monoclinic SrCu(SeO3)2 (C2/c), (100) face, outermost layer O, subsurface Se, from the bulk band edges | DFT-HSE06 | surface ionisation energy: 7.28 eV
orthorhombic Na2Mg2NiH6 (Pnma), (101) face, outermost layer Na, subsurface NaH2, from the bulk band edges | DFT-r2SCAN | surface ionisation energy: 2.90 eV
CoCl3, neutral vacant Cl site (VCl) in a sheet, calculated in a cell of 32 atoms | mBEEF (remark: doubtful) | ionisation energy: 6.92 eV
alpha-NiMoO4, (001) face, outermost layer O (out of 3 O), subsurface Mo, from the bulk band edges | DFT-HSE06 | surface ionisation energy: 8.87 eV
orthorhombic CsVO3 (Pbcm), (010) face | DFT-r2SCAN | surface ionisation energy: 6.19 eV
AsTeSe (C2/m), (51-2) surface, ending in As (out of AsTeSe) over TeSe (out of AsTeSe) and AsTeSe, from the bulk band edges | r2SCAN+rVV10 | surface ionisation energy: 4.61 eV
monoclinic Cu6Zn3Sn3Se4S8 (Cm), (010) face, outermost layer Zn3Sn3Se4S2, subsurface Cu6S6, from the bulk band edges | DFT-HSE06 | surface ionisation energy: 5.68 eV
orthorhombic GaAlNAs (P2221), (110) face, film 7.1 angstroms in thickness | HSEsol (remark: doubtful: this k-mesh is coarse for a metal) | surface ionisation energy: 5.41 eV
rhombohedral Sr6YRh(BO3)6 (R-3), (31-42) face, outermost layer Sr (out of Sr2BO), subsurface O, a half-occupied layer of O, a half-occupied layer of O, SrBO (out of Sr2BO) and SrB2O3, from the bulk band edges | DFT-r2SCAN | surface ionisation energy: 4.84 eV
NpSeO5, Sc-on-Np substitution (ScNp) in a sheet, sublattice concentration 1/4 | DFT-HSE06 | ionisation energy: 8.57 eV
monoclinic Cu(O2)F3 (P2/m), (10-2) face, outermost layer a half-occupied layer of Cu, subsurface OF, from the bulk band edges | DFT-HSE06 | surface ionisation energy: 8.96 eV
Cd4ZnSSe4 (R3m), (11-20) surface, 6.3 Å film | DFT-PBEsol | surface ionisation energy: 5.68 eV
tetragonal Pb9O4Br10 (P4/n), (100) face, outermost layer Pb, subsurface Br, from the bulk band edges | r2SCAN+rVV10 | surface ionisation energy: 6.46 eV
C6H5O4N3 (P21/c), (001) surface | r2SCAN+rVV10 | surface ionisation energy: 6.09 eV
RbGaCr2O8 (C2/m), (001) surface, ending in half a plane of Rb over O, from the bulk band edges | DFT-HSE06 | surface ionisation energy: 6.32 eV
orthorhombic Sr2SnO4 (Pbam), (111) face | DFT-r2SCAN | surface ionisation energy: 4.14 eV
In2TeS2 (R3m), (11-20) surface | r2SCAN+rVV10 | surface ionisation energy: 6.11 eV
orthorhombic CuCrZrS4 (Imma), (001) face, outermost layer 2 S, subsurface 2 Zr, from the bulk band edges | DFT-r2SCAN | surface ionisation energy: 5.37 eV
monoclinic ZnFe2(AsO4)2(OH)2 (P21/c), (001) face, outermost layer O, subsurface a half-occupied layer of Fe2O2 and AsO, from the bulk band edges | DFT-HSE06 | surface ionisation energy: 8.15 eV
tetragonal Sr2CuO2(CO3) (I4/m), (001) face, outermost layer a half-occupied layer of O, subsurface a half-occupied layer of O4C4, a half-occupied layer of O and Sr, from the bulk band edges | DFT-r2SCAN | surface ionisation energy: 5.98 eV
rhombohedral NaMn(CN)3 (R-3), (11-20) face, outermost layer N (out of CN2), subsurface C, N, CN (out of CN2), C, Na2Mn2, C and CN2, from the bulk band edges | DFT-HSE06 | surface ionisation energy: 6.55 eV
monoclinic CaSn(AsO4)2 (C2/m), (001) face, outermost layer a half-occupied layer of Ca, subsurface O, from the bulk band edges | DFT-HSE06 | surface ionisation energy: 6.49 eV